First-principles data

Crystal & Space group & Method & Remark & Result \\
\hline
intermetallic MgIn₃ & P4/mmm & GGA-PBE & - & total spin moment 0.00 μB per formula unit \\
GaVCGe & P3m1 & GGA-PBEsol & another spin order may be lower & net magnetic moment 0.79 μB per formula unit \\
MgTaCoB₆ (magnesium tantalum cobalt boride) & Pmma & r²SCAN & - & net magnetic moment 0.00 μB per formula unit \\
MgTe2O5 & Pbcn & HSEsol & - & net magnetic moment 0.00 μB per formula unit \\
zinc blende potassium chloride & - & GGA-PBE & - & magnetic moment per formula unit 0.00 μB \\
intermetallic MnRuIrBe & P4mm & r²SCANh & the magnetic order is undecided & magnetic moment per formula unit 2.63 μB \\
SrY₂Te₄ (strontium yttrium telluride) & P2/m & r²SCAN+rVV10 & - & magnetic moment per formula unit 0.00 μB \\
YZnPO & R-3m & r²SCAN & - & total spin moment 0.00 μB/formula unit \\
MgInCl3 & R3m & r²SCAN+rVV10 & - & magnetic moment 0.00 μB per formula unit \\
CaPb₃Te₄ (calcium lead telluride) & R-3m & r²SCAN & - & magnetic moment 0.00 μB per formula unit \\
MgSc₂S₄ (magnesium scandium sulfide) & P-3m1 & r²SCAN & - & total spin moment per formula unit 0.00 μB \\
Na₂PaS₃ (sodium protactinium sulfide) & C2/m & r²SCAN & - & net magnetic moment 0.00 μB per formula unit \\